First-principles data

compound; symmetry; functional; remark; total magnetic moment [μB per formula unit]
rhombohedral CoOsF6; R-3; r²SCAN+rVV10; other calculations of this phase find no net moment; 5.00
Ni2AgCu5; C2/m; hybrid DFT (HSE06); another spin order may be lower; 1.52
cubic double perovskite Sr2MnWO6; -; DFT (PBEsol); other calculations of this phase find no net moment; 1.0
rhombohedral RuCd2H6; R-3; r²SCANh; -; 0.00
cubic HfCoRhIn; F-43m; DFT (r2SCAN); -; 0.00
monoclinic KMoO2(AsO4); C2/c; r²SCAN+rVV10; -; 0.00
monoclinic Ba3V4O9; C2; DFT (r2SCAN); another spin order may be lower; 8.0
cubic CoNi7; Fm-3m; BLYP; -; 5.96